With r²SCAN, we obtain for the Li-Rh compound Li₂Rh (#191) a free-carrier plasma energy without interband screening of 6.12 eV, a lowest bare plasma energy over all polarisations of 2.49 eV, an energy of the lowest-lying plasmon of 8.17 eV, an interband absorption edge of 0.35 eV, a plasmonic figure of merit −ε′/ε″ at 633 nm of 0.06 and an αs (opaque sample) of 36 %.
With optB88-vdW, we obtain for Zn₂RhIr₂Y₃Mg (#38) a density of states within about 0.2 eV of the Fermi energy of 0.519 states/eV per atom.
With r2SCAN+rVV10, we obtain for the silver aluminum tin telluride AgAlSnTe₄ (#82) a calculated smallest direct gap including spin–orbit coupling (SOC) of 0.97 eV.
Calculations on the magnesium niobium oxide MgNb₄O₁₀ (#1) with r²SCAN yield a ΔHf of -2.85 eV/atom.
Calculations on the (001) surface of MnFeAl2 (Pmmm) (ending in Al over Fe and, on the other side, ending in Mn over Al) with r²SCAN yield a surface energy γ̄ (mean of top and bottom surfaces) of 1.96 J/m² and a tensile surface stress averaged over both faces and all in-plane directions of 2.0 N/m.
Calculations on interstitial oxygen in Mg₂GeO₄ (#62) with r2SCAN with HSE06 band edges yield an emission linewidth at 300 K for hole capture by the -2 charge state of 0.73 eV.
Calculations on BaHgGeS4 (Ama2) with r2SCAN+rVV10 shifted to the HSE06 gap yield a direct absorption edge (α = 1 μm⁻¹) of 3.41 eV, a calculated absorption onset energy minus bandgap of 0.42 eV, a direct absorption edge (α = 10 μm⁻¹) of 3.69 eV, a direct absorption coefficient at 589 nm of 0.00 per μm and an ideal solar cell efficiency for a 0.5 μm thick absorber with direct absorption only of 1.8 %.
Calculations on PbO2 (Pnma) (-0.75% biaxial strain in the (010) plane) with GGA-PBEsol yield a strain energy of 1.041 meV/atom and an average in-plane normal stress (+ tensile, − compressive) of -1.347 GPa.
Calculations on the samarium ruthenium oxide Sm₆RuO₁₂ (#148) with HSE (remark: 4f levels left out) yield a calculated minimum direct band gap of 1.03 eV.
Calculations on a missing oxygen atom in AlScCO (#186) with r2SCAN with HSE06 band edges (remark: further charges may be stable) yield a number of unpaired electrons (q = +1) of 1 and a number of unpaired electrons (q = 0) of 0.00.
With r2SCAN+rVV10, we obtain for HgC₂NH₈Br₃ (#11) a calculated smallest direct gap including spin–orbit coupling (SOC) of 3.01 eV.
Calculations on the Zr-Ru-In compound Zr₆RuIn₂ (#189) with r²SCAN yield a N(EF) of 1.10 per eV per atom.
Calculations on Cd(0001) on LaScO3(001) (orthorhombic perovskite structure) with r2SCAN+rVV10 (remark: this method failed a lab check: a work of adhesion's change between two substrates) yield a W_sep of 0.66 J/m², a work of adhesion (limited to the metal's work of cohesion) of 0.66 J/m² and an angle of contact of 64 deg.
Calculations on Na₂Cu₂P₂O₇F₂ (#15) with r²SCAN yield an elastic shear modulus of 30.1 GPa, a Young's modulus (Y) of 77.1 GPa, a Poisson ratio of 0.28, a crystal density of 3.68 g/cm³, a bulk modulus −V(∂P/∂V) of 56.9 GPa and a universal anisotropy factor AU of 1.6.
With HSE, we obtain for CdPb₃S₂Se₂ (#160) (-4.5% uniaxial strain parallel to [112̄0]) a lowest zone-centre optic mode frequency (negative when imaginary) of 32.08 1/cm.
Calculations on a (101̄1)-oriented surface of barium indium phosphide BaIn₂P₂ (#194) (terminated by half a layer of BaIn₂ over In) with r2SCAN+rVV10 yield a work function of 2.77 eV.
Calculations on MnCuAsS₄ (#74) with r²SCAN yield a vib. free energy (50 K) of 36 meV/atom, a vib. free energy (100 K) of 33 meV/atom, a vib. free energy (200 K) of 18 meV/atom, a vib. free energy (298 K) of -9 meV/atom, a vib. free energy (600 K) of -131 meV/atom and a vib. free energy (1000 K) of -352 meV/atom.
Calculations on the Cr-Ni-Cu compound CrNi₂Cu (#123) with r²SCAN yield an average QTAIM charge of Cr of 0.65 e, an average QTAIM charge of Ni of -0.32 e and an average QTAIM charge of Cu of 0.00 e.
With r²SCAN, we obtain for the zirconium rhodium nitride Zr₄Rh₂N (#227) a bulk elastic modulus of 176 GPa.
With r²SCAN, we obtain for ScCuSn (P63mc) a C11 of 185 GPa, a C12 of 72.3 GPa, a C13 of 46.0 GPa, a C33 of 146 GPa and a C44 of 69.0 GPa.
With r²SCAN, we obtain for RbSrIrH6 (F-43m) a Pugh ratio (K/G) of 2.16, a compressional wave velocity of 3.40 km s⁻¹, a transverse wave speed cT of 1.82 km s⁻¹, an average sound velocity of 2.03 km s⁻¹, a characteristic Debye temperature Θ of 252 K and a minimum lattice thermal conductivity of 0.68 W m⁻¹ K⁻¹.
Calculations on Li2GeSe3 (Cmc21) (start: r²SCAN) with G0W0 from r2SCAN yield a lowest direct r2SCAN+G0W0 bandgap of 3.36 eV and an energy difference between the lowest direct and fundamental quasiparticle gaps (G₀W₀, r²SCAN starting point) of 0.22 eV.
As measured, LaPt (Cmcm) has a formation enthalpy of -199 kJ/mol (298 K, high temperature calorimetry). Calculations on the La-Pt compound LaPt (#63) with GGA-PBEsol yield a ΔHf of -1.11 eV/atom.
Calculations on Na6HfF12 (P-1) with r²SCAN yield a mean Na Bader volume of 8.3 Å³, a mean Hf Bader volume of 9.8 Å³ and a mean F Bader volume of 16.8 Å³.
Calculations on La5TeS4 (Immm) with r2SCAN+rVV10 yield a ΔHf of -2.29 eV/atom.
With HSE, we obtain for the zinc indium aluminum selenide Zn₃InAlSe₆ (#146) a calculated E_gap of 2.35 eV.
Calculations on the Nb-V-Co compound NbVCo₃ (#2) with r²SCAN yield a largest magnetic moment from the spin density integrated over an atomic sphere of 1.51 μB.
Calculations on a (310)-oriented surface of Be₃GePN₅ (#81) with r²SCAN (remark: may be polar) yield a surface formation energy of 2.66 J/m².
Calculations on the Re-Fe compound ReFe₁₅ (#221) with r²SCAN yield a largest atomic magnetic moment of 2.81 μB, a saturation magnetic polarisation Js of 2.25 T, a magnitude of the spin polarisation P at the Fermi energy of 20 % and a FM stabilisation energy against the most favourable competing order of 119 meV per magnetic atom.
Calculations on PdSbAs (P213) with r²SCAN yield a volume of 20.6 A^3/atom.
Calculations on a (0001)-oriented surface of silver zirconium chloride Ag₂ZrCl₆ (#148) (17.5 Å slab) with HSE12s yield a surface electron affinity of 4.20 eV.
With r2SCAN + SOC, we obtain for hole transport in zinc-blende BeTe a 600 K Seebeck coefficient when doped to 1e+18 carriers per cubic centimeter of 535 μV K⁻¹, a 600 K Seebeck coefficient when doped to 1e+19 carriers per cubic centimeter of 338 μV K⁻¹, a 600 K Seebeck coefficient when doped to 1e+20 carriers per cubic centimeter of 160 μV K⁻¹ and a 600 K Seebeck coefficient when doped to 1e+21 carriers per cubic centimeter of 55 μV K⁻¹.